First-principles data

orthorhombic BiK (Pmma, #51) / r2SCAN+rVV10 / conventional cell volume (Z = 4): 276.4 Å³
tetragonal lithium tellurate (Li2TeO4) (P4122, #91) / r2SCAN+D4 / cell volume V: 298.8 Å³ / number of formula units Z: 4
trigonal Ag3O (P-31m, #162) / r²SCAN / cell volume: 121.9 Å³ / number of formula units Z: 2
tetragonal Rh2YSi2 (I4/mmm, #139) / r²SCAN / volume of the conventional unit cell (Z = 2): 162.5 Å³
tetragonal ZrHf4N5 (I4/mmm, #139) / PET-MAD-S 1.6 (machine-learned potential) / volume of the unit cell: 234.6 Å³ / number of formula units Z: 2
monoclinic Be2MgS3 (Cc, #9) / PET-OMAD-S (machine-learned potential) / unit-cell volume: 398.4 Å³ / number of atoms in the cell: 24
trigonal In2BAlAs4 (P3m1, #156) / GFN1-xTB (tight binding) / unit-cell volume: 174.4 Å³ / number of formula units Z: 1 / volume per atom: 21.80 Å³
hexagonal Ga2AgMg6 (P-62m, #189) / MS1 / unit cell volume (Z = 1): 179.2 Å³ / volume per atom: 19.91 Å³
In4Hf3PbTe4 (Pm) / r2SCAN+D3(BJ) / volume of the unit cell (12 atoms): 345.9 Å³ / volume per atom: 28.82 Å³
NbP (I41md) / SevenNet-0 (machine-learned potential) / cell volume: 129.6 Å³ / number of formula units Z: 4
La2SbN (P4/nmm) / r²SCAN / volume of the conventional unit cell (8 atoms): 217.6 Å³
SrBi4S7 (Cm) / r2SCAN+rVV10 / unit cell volume: 633.1 Å³ / number of formula units Z: 2 / volume per atom: 26.38 Å³
aluminium nitride (AlN) / revPBE+D3(BJ) / cell volume: 40.66 Å³ / number of atoms in the cell: 4
orthorhombic FeMnLiCl6 (Pnn2, #34) / r2SCAN+U / unit-cell volume (18 atoms): 381.6 Å³ / volume per atom: 21.20 Å³
Ti4O5 (I4/m) / r2SCAN+U / cell volume V (Z = 2): 190.1 Å³ / volume per atom: 10.56 Å³
rhombohedral Mg8N4H3F (R-3m, #166) / HSE / unit cell volume (hexagonal axes): 530.4 Å³ / number of atoms in the cell: 48